r2SCAN predicts that Ti3TlN (Pm-3m) has an EFG tensor eigenvalue Vzz for N of -1.53 ×10²¹ V/m², an asymmetry parameter η of the N EFG tensor of 0.00, a magnitude of the N quadrupole coupling constant of 0.756 MHz and a highest N NQR frequency of 0.567 MHz.

r2SCAN predicts that RhMnCrGe (F-43m) has a plasma frequency ωp of 3.29 eV, a Fermi-surface rms average of vF of 3.67 ×10⁵ m/s, a resistivity–mean free path product (ρλ) of 18.6 ×10⁻¹⁶ Ω m² and a spin polarization P of the electric current of 24 %.

r2SCAN with HSE06 band edges predicts that Sn vacancy in rutile SnO2 (P42/mnm) has a zero-phonon line for electron capture in charge state +1 of 1.50 eV, a relaxation energy for electron capture in charge state +1 of 0.54 eV, an average phonon energy ⟨ħω⟩ for electron trapping at a defect of charge +1 of 63 meV, a lower bound to the Huang-Rhys S factor for electron capture at a centre in charge state +1 of 8.6, a configuration-coordinate crossing-point barrier for electron capture by the +1 charge state of 0.42 eV and a PL band maximum ħω_max for radiative capture of a CBM electron in charge state +1 of 0.96 eV.

r2SCAN+rVV10 gives C24H30Ho2O18P6 (P-1) an effective mass of holes at 4° to the b-axis of 2.1 mₑ, an effective hole mass mh parallel to [10−1] of 24 mₑ and a hole effective mass along a direction 19° from [1−11] of 31 mₑ.

PET-MAD-S 1.6 (machine-learned potential) gives BaCaAg4Ge4 (P4/nmm) (2 + 2 superlattice) a cell volume per atom of 21.7 Å3/atom.

PET-OMat-S (machine-learned potential) gives Y2Mn3NiSi4 (P-4m2) a lowest optical phonon frequency at Γ (imaginary shown as negative) of 120.5 cm⁻¹.

r2SCAN predicts that Al3BaGe (P4/mmm) has an enthalpy of formation of -0.34 eV atom⁻¹.

r2SCAN + SOC gives holes in SnB2O3F2 (P31m) a maximum power factor divided by relaxation time at 300 K with a Seebeck coefficient magnitude of at least 100 μV/K of 13 ×10¹⁰ W/(m K² s).

r2SCAN predicts that InNbTa2 (P4/mmm) has an electronic density of states near the Fermi level (within about 0.2 eV) of 0.519 states/eV per atom, a ħω_p (directional average) of 3.784 eV, an ωp (basal plane) of 4.086 eV, a direction-averaged resistivity scaling figure of merit (ρ0λ) of 16.82 10⁻¹⁶ Ω m² and a basal-plane ρλ of 14.44 10⁻¹⁶ Ω m².

r2SCAN gives Ga4PdRu3 (Pmmm) a bulk modulus of 209 GPa.

r2SCAN gives Pd2CaSr2 (Immm) a mean Bader atomic volume of strontium of 23.1 Å3, a mean Bader atomic volume of calcium of 18.2 Å3 and a mean Bader atomic volume of palladium of 41.2 Å3.

r2SCAN + SOC gives Ru3CoY2 (R-3m) a spin contribution to the magnetization of 0.11 T.

r2SCAN+U predicts that Cr2Hg6O9 (P212121) has an energy above the hull (EAH) of 9 meV atom⁻¹, a ρ of 7.92 g/cm³ and an E_form (SOC) of -1.022 eV atom⁻¹.

r2SCAN+rVV10 with HSE06 band edges gives a V_{K} center in LaKTe2 (R-3m) (growth conditions giving the lowest defect formation energy) (remark: further charges may be stable) a defect formation energy E^f for a mid-gap Fermi level of 0.73 eV.

r2SCAN with HSE06 band edges gives Cr on Mo's site in AgMoO2(PO4) (P21/c) (site 4e at 0.14 0.1 0.89, in the growth that favours it most) (remark: further charges may be stable) an energy of formation for net charge 0 with the electron chemical potential at the VBM of 1.92 eV, an energy of formation for net charge -1 with the electron chemical potential at the VBM of 3.59 eV and an energy of formation for net charge -2 with the electron chemical potential at the VBM of 6.67 eV.

r2SCAN+rVV10 gives YTeSe (Immm) a D(EF) with spin-orbit interaction of 0.17 per eV per atom.

r2SCAN+rVV10 predicts that a V_{W}× center in ordered W0.5Mo0.5S2 (Cmm2) (W-rich growth conditions) has an energy of formation of 7.13 eV.

r2SCAN+U+rVV10 gives AgMn3I8 (C2/m) a saturation magnetic polarisation Js of 0.41 T and a spin polarisation P(EF) of 73 %.

r2SCAN predicts that AlPtMg (P-62m) has a mean interband ε″ (800–2500 nm) of 52.

HSE06 predicts that Al5Ni3PtIr (P4mm) (+2.4% (001) biaxial strain, out-of-plane dimension fixed) has an electronic density of states near the Fermi level (within about 0.2 eV) of 0.242 states/eV per atom.

r2SCAN+rVV10 gives K6Br3Cl2F (C2/m) a nearest-neighbour K–F distance of 2.84 Å, a nearest-neighbour K–Cl distance of 3.10 Å and a nearest-neighbour K–Br distance of 3.17 Å.

r2SCANh, of the electrons alone, at long wavelengths predicts that Bi2O5Te (Aem2) has a birefringence δ of 0.069 and a refractive index of 2.178. When it is measured, the refractive index is 2.36 (smirnite, at 589 nm, middle principal value).

r2SCAN+rVV10 predicts that C2H7N3S (P21/c) has a mean Bader atomic volume of carbon of 8.0 Å3, a mean Bader atomic volume of hydrogen of 4.5 Å3, a mean Bader atomic volume of nitrogen of 13.1 Å3 and a mean Bader atomic volume of sulfur of 29.3 Å3.

r2SCAN gives Cu2NiSc3 (Cmmm) a L* value of 66, a CIE 1976 a* coordinate of 5, a CIELAB b* of 4 and a C* (CIELAB color) of 6.

RPA@r2SCAN predicts that SnNi (Cmcm) (remark: doubtful: it includes the strain energy of another functional's geometry) has an enthalpy of formation of -0.20 eV atom⁻¹. Experiment gives SnNi (phase not stated) a formation enthalpy of -62.7 kJ/mol, or -0.325 eV/atom (298 K).

r2SCAN+rVV10 predicts that BiY4PTe2 (P2/m) has a R(450 nm) of 30 %, a R(550 nm) of 30 %, a R(633 nm) of 28 % and a R(650 nm) of 28 %.

r2SCAN+rVV10 gives tetragonal GeO2(100) covered by NiB(010) (remark: this method failed a lab check: work of separation) an interfacial work of separation of 0.686 J m⁻².

r2SCAN+rVV10 gives HfTe3 (Cmcm) a real part of the relative permittivity at 633 nm of 2.8 and an imaginary part of the dielectric constant at a wavelength of 633 nm of 7.7.

r2SCAN+rVV10 predicts that the (100) facet of sulphur trioxide (P21/c) (2 O termination above S, from the bulk band edges) has a CBM depth below vacuum of 3.57 eV.

r2SCAN predicts that ReHf15O32 (P1) (remark: the magnetic order is undecided) has a magnetic moment of 0.02 μ_B/atom.

r2SCAN+SOC predicts that an Ir_{Pt} center in Al3PtY4 (Pmm2) (sublattice concentration 1/4) has an electronic density of states near the Fermi level (within about 0.4 eV) of 0.772 states/eV per atom.

r2SCAN with HSE06 band edges gives a Cu_{Bi} center in CuBi2SbO6 (P21/c) (remark: further charges may be stable) a zero-phonon line (ZPL) for hole capture at q = -2 of 1.49 eV, a lattice reorganization energy λ (h⁺ capture, initial q = -2) of 0.49 eV, a mean phonon energy ħω for hole capture at q = -2 of 23 meV, a classical nonradiative hole-trapping barrier (defect charge -2 before capture) of 0.51 eV, a PL peak position for radiative hole capture by the -2 charge state of 1.00 eV and a spectral width of the emission at T = 300 K (h⁺ capture, initial q = -2) of 0.39 eV.